First-principles data

Task: estimate the r²SCAN result for triclinic Co$_{3}$Rh$_{2}$Ir (space group P1) (remark: another spin order may be lower).
Answer: net magnetic moment 8.27 μB per formula unit

Task: estimate the r2SCAN+U+rVV10 result for triclinic Fe(OH)$_{3}$·H$_{2}$O (space group P1).
Answer: magnetic moment 0.00 μB per formula unit

Task: estimate the GGA-PBE result for K2CuFeBr6 (space group P4/mmm) (remark: another spin order may be lower).
Answer: net moment 4.32 μB/formula unit

Task: estimate the GGA-PBE result for monoclinic V$_{3}$Na$_{2}$O$_{6}$ (space group C2/m).
Answer: total magnetic moment per formula unit 1.00 μB